Computed values

Mg-Co-Sn compound MgCo4Sn6 (I-42m) by r2SCAN => shear modulus 60.4 GPa, Young's modulus 153 GPa, transverse contraction ratio 0.27, mass per unit volume 7.99 g cm⁻³, B 111 GPa, universal elastic anisotropy (AU) 0.34
BaSn (Cmcm) by r2SCAN + spin-orbit coupling (remark: The undoped crystal's own electrons and holes change the coefficient by 10 μV/K or more up to 10²⁰ per cm³ at 300 K, up to 10²⁰ at 600 K and up to 10²¹ at 900 K, and the second set's often at heavier doping and lower temperature too. Those values, of which some even have their sign reversed, hang on the overlap, and on giving electrons and holes the same relaxation time. r2SCAN can close a real gap. HSE06 gives these bands no gap) => undoped conductivity σ along lattice vector a divided by scattering time τ at 300 K 53 ×10¹⁸ per Ω m s, undoped conductivity σ along lattice vector a divided by scattering time τ at 600 K 55 ×10¹⁸ per Ω m s, undoped conductivity σ along lattice vector a divided by scattering time τ at 900 K 58 ×10¹⁸ per Ω m s, intrinsic electrical conductivity in the b direction divided by the relaxation time at 300 K 12 ×10¹⁸ per Ω m s, intrinsic electrical conductivity in the b direction divided by the relaxation time at 600 K 14 ×10¹⁸ per Ω m s, intrinsic electrical conductivity in the b direction divided by the relaxation time at 900 K 16 ×10¹⁸ per Ω m s
SrGe7P12 (R-3), (11-20) slab, outermost layer a half-occupied layer of SrGe, subsurface P by r2SCAN => E_surf 0.74 J m⁻²
cuprite Cu2O, H-Na pair (H_i–Na_Cu) by HSE06 => pair binding energy (Fermi energy at the valence band edge, > 0 is attractive) 0.48 eV, pair binding energy (Fermi energy at mid-gap, > 0 is attractive) 0.17 eV, pair binding energy (neutral defects, > 0 is attractive) 0.15 eV